crystal & symmetry & method & result \\
\hline
wurtzite CdTe & P63mc & Stillinger-Weber (force field) & unit cell volume (4 atoms) 136.0 Å³ \\
tetragonal PdO & P42/mmc & HSE06 & unit cell volume 49.54 Å³; number of atoms in the cell 4 \\
SiO2 & P6222 & SG4 & unit cell volume 124.5 Å³; number of atoms in the cell 9; volume per atom 13.83 Å³ \\
Nb2CN & Amm2 & r²SCAN & unit cell volume 268.3 Å³; number of atoms in the cell 24; volume per atom 11.18 Å³ \\
Th$_{2}$NPO & No. 156 & GGA-PBEsol & conventional cell volume (5 atoms) 93.88 Å³ \\
Ca$_{2}$TaMoO$_{6}$ & No. 11 & r²SCAN+U & unit cell volume (20 atoms) 245.2 Å³; volume per atom 12.26 Å³ \\
Sn & No. 12 & vdW-DF2 & cell volume V (12 atoms) 533.3 Å³ \\
ScGaN2 & P3m1 & SevenNet-l3i5 (machine-learned potential) & conventional cell volume 52.85 Å³; number of formula units Z 1 \\
CuAuAgSn & No. 216 & PET-OMat-S (machine-learned potential) & unit-cell volume (Z = 4) 291.2 Å³; volume per atom 18.20 Å³ \\
RbGa(SeO$_{3}$)(SeO$_{4}$) & No. 166 & r²SCAN & unit cell volume (hexagonal axes) 1030 Å³; number of atoms in the cell 66; volume per atom 15.61 Å³ \\
MgAu$_{3}$ & No. 139 & rMS-RPBEl & conventional cell volume (Z = 2) 136.9 Å³ \\
LiInSeS & No. 25 & HSE06 & conventional cell volume (Z = 1) 97.40 Å³ \\
Li$_{3}$BiTe$_{3}$ & No. 161 & GGA-PBEsol & unit cell volume (hexagonal axes, Z = 6) 1147 Å³; volume per atom 27.30 Å³ \\
MgZn$_{2}$As$_{2}$ & No. 164 & HSE06 & cell volume (5 atoms) 96.33 Å³ \\
Sc$_{4}$SbTeSe$_{2}$ & No. 10 & GGA-PBEsol & unit cell volume 175.3 Å³; number of atoms in the cell 8; volume per atom 21.92 Å³ \\
K$_{3}$RbSn$_{2}$As$_{4}$ & No. 8 & r²SCAN & cell volume V 693.9 Å³; number of formula units Z 2 \\
AlInN$_{2}$ & No. 26 & r²SCAN & cell volume 102.2 Å³; number of formula units Z 2; volume per atom 12.77 Å³ \\
Y$_{2}$TaNbO$_{8}$ & No. 5 & MACE-MPA-0 (machine-learned potential) & unit cell volume (24 atoms) 306.1 Å³ \\
Mo$_{2}$CdC & No. 160 & r²SCAN & unit cell volume (hexagonal axes) 173.5 Å³; number of formula units Z 3; volume per atom 14.46 Å³ \\
Hf3ZrTi2N6 & Pm & PET-OMAD-S (machine-learned potential) & volume of the unit cell (Z = 1) 129.5 Å³ \\
ZrSnSe4 & P2/m & r²SCAN+rVV10 & volume of the conventional unit cell 157.3 Å³; number of atoms in the cell 6; volume per atom 26.22 Å³ \\
MnCoB2 & Pmn21 & GGA-PBE & cell volume (Z = 2) 64.33 Å³ \\
Cs2ThI3Cl3 & P3m1 & r²SCAN & unit cell volume 389.9 Å³; number of atoms in the cell 9 \\
Ge$_{2}$Bi$_{2}$Te$_{5}$ & No. 8 & MACE-MPA-0 (machine-learned potential) & volume of the conventional unit cell 607.4 Å³; number of atoms in the cell 18 \\
ScRu$_{6}$Ga$_{5}$ & No. 71 & r²SCAN & unit cell volume (24 atoms) 334.8 Å³ \\
CuSe & No. 131 & r²SCAN & volume of the conventional unit cell 83.59 Å³; number of atoms in the cell 4 \\
Mn$_{2}$Rh$_{3}$Sb & No. 164 & r²SCAN+rVV10 & unit cell volume (Z = 1) 88.92 Å³ \\
MgCd$_{2}$Se$_{3}$ & No. 36 & HISS & unit cell volume (Z = 4) 664.6 Å³ \\
Na$_{2}$PtSe$_{2}$ & No. 36 & GGA-PBEsol & volume of the unit cell (20 atoms) 445.8 Å³ \\
CrMo2Te2Se4 & Pc & r²SCAN+rVV10 & unit cell volume (Z = 2) 400.3 Å³; volume per atom 22.24 Å³ \\
Mg$_{2}$RhPd & No. 51 & r²SCAN & volume of the unit cell 121.1 Å³; number of atoms in the cell 8 \\
Ba$_{2}$AuO$_{2}$Br & No. 166 & PBEsol+U & conventional cell volume (hexagonal axes) 467.2 Å³; number of atoms in the cell 18 \\